## Ca2BeSi2O7 [P-42_1m]
DFT-r2SCAN results
Vzz(Ca): -2.48 ×10²¹ V/m²
η of the EFG at Ca: 0.38
unsigned quadrupole coupling constant (QCC) of Ca: 2.45 MHz
max. NQR freq. (Ca): 0.517 MHz
Vzz(Be): 0.139 ×10²¹ V/m²
η of the EFG at Be: 0.00

## Hf2CS MAX phase [P6_3/mmc]
DFT-r2SCAN results
Vzz(S): 3.21 ×10²¹ V/m²
η of the EFG at S: 0.00
unsigned quadrupole coupling constant (QCC) of S: 5.39 MHz
max. NQR freq. (S): 2.70 MHz

## V2Co9Zn [P4/mmm]
DFT-r2SCAN results
Vzz(V): 0.44 ×10²¹ V/m²
η of the EFG at V: 0.00
unsigned quadrupole coupling constant (QCC) of V: 0.557 MHz
max. NQR freq. (V): 0.119 MHz
Vzz(Zn): 0.68 ×10²¹ V/m²
η of the EFG at Zn: 0.00

## La3RhPd2In2Sn [Amm2]
DFT-r2SCAN results
Vzz(In): -6.63 ×10²¹ V/m²
η of the EFG at In: 0.22
unsigned quadrupole coupling constant (QCC) of In: 124 MHz
max. NQR freq. (In): 20.5 MHz
Vzz(Sn): -10.5 ×10²¹ V/m²
η of the EFG at Sn: 0.82

## CaPtSn2 [Cmcm]
DFT-r2SCAN results
Vzz(Ca): -2.21 ×10²¹ V/m²
η of the EFG at Ca: 0.87
unsigned quadrupole coupling constant (QCC) of Ca: 2.18 MHz
max. NQR freq. (Ca): 0.428 MHz
Vzz(Sn): 13.2 ×10²¹ V/m²
η of the EFG at Sn: 0.51

## Sc2Hf2Rh3 [R-3m]
DFT-r2SCAN results
Vzz(Sc): -3.41 ×10²¹ V/m²
η of the EFG at Sc: 0.00
unsigned quadrupole coupling constant (QCC) of Sc: 18.2 MHz
max. NQR freq. (Sc): 3.89 MHz
Vzz(Hf): 16.2 ×10²¹ V/m²
η of the EFG at Hf: 0.00

## NaMgAl(SO4)3 [R3c]
DFT-r2SCAN results
Vzz(S): -2.42 ×10²¹ V/m²
η of the EFG at S: 0.50
unsigned quadrupole coupling constant (QCC) of S: 4.06 MHz
max. NQR freq. (S): 2.12 MHz

## La3PtIn [C2/m]
DFT-r2SCAN results
Vzz(In): 7.09 ×10²¹ V/m²
η of the EFG at In: 0.07
unsigned quadrupole coupling constant (QCC) of In: 132 MHz
max. NQR freq. (In): 22.0 MHz

## Zr2Ni2Sn [Cmmm]
DFT-r2SCAN results
Vzz(Zr): -3.40 ×10²¹ V/m²
η of the EFG at Zr: 0.21
unsigned quadrupole coupling constant (QCC) of Zr: 14.5 MHz
max. NQR freq. (Zr): 4.30 MHz
Vzz(Ni): 7.34 ×10²¹ V/m²
η of the EFG at Ni: 0.33

## Na2UO2Cl4 [C2/m]
r²SCAN+rVV10 results
Vzz(Na): -0.159 ×10²¹ V/m²
η of the EFG at Na: 0.85
unsigned quadrupole coupling constant (QCC) of Na: 0.400 MHz
max. NQR freq. (Na): 0.223 MHz
Vzz(U): 71.7 ×10²¹ V/m²
η of the EFG at U: 0.22

## Sc2NiSn2 [C2/m]
DFT-r2SCAN results
Vzz(Ni): -2.37 ×10²¹ V/m²
η of the EFG at Ni: 0.56
unsigned quadrupole coupling constant (QCC) of Ni: 9.27 MHz
max. NQR freq. (Ni): 4.87 MHz

## TlSH [Cmcm]
DFT-r2SCAN results
Vzz(Tl): 11.0 ×10²¹ V/m²
η of the EFG at Tl: 0.10
Vzz(H): 2.18 ×10²¹ V/m²
η of the EFG at H: 0.02
unsigned quadrupole coupling constant (QCC) of H: 0.151 MHz
max. NQR freq. (H): 0.114 MHz